r2SCAN predicts that PdRh2Te4 (space group C2/m) has an E_hull of 19 meV/atom, an energy of cohesion of 3.86 eV atom⁻¹, a total DOS at the Fermi energy of 0.46 per eV per atom, an unenhanced Sommerfeld coefficient γ of 7.56 mJ/(mol K²), a mass density of 8.49 g/cm^3 and a ΔHf (incl. SOC) of -0.413 eV atom⁻¹.
r2SCAN predicts that Ca3CuGe3 (space group C2/m) has an E_hull of 0.0 meV/atom, an energy of cohesion of 3.77 eV atom⁻¹, a total DOS at the Fermi energy of 0.24 per eV per atom, an unenhanced Sommerfeld coefficient γ of 3.92 mJ/(mol K²) and a mass density of 4.29 g/cm^3.
r2SCAN gives CaPtSn3 (space group I4mm) an E_hull of 86 meV/atom, an energy of cohesion of 4.05 eV atom⁻¹, a total DOS at the Fermi energy of 0.28 per eV per atom, an unenhanced Sommerfeld coefficient γ of 3.30 mJ/(mol K²), a mass density of 7.68 g/cm^3 and a ΔHf (incl. SOC) of -0.529 eV atom⁻¹.
r2SCAN predicts that W3Mo (space group Cm) has an E_hull of 4 meV/atom, an energy of cohesion of 7.38 eV atom⁻¹, a total DOS at the Fermi energy of 0.39 per eV per atom, an unenhanced Sommerfeld coefficient γ of 3.72 mJ/(mol K²), a mass density of 16.96 g/cm^3 and a ΔHf (incl. SOC) of 0.003 eV atom⁻¹.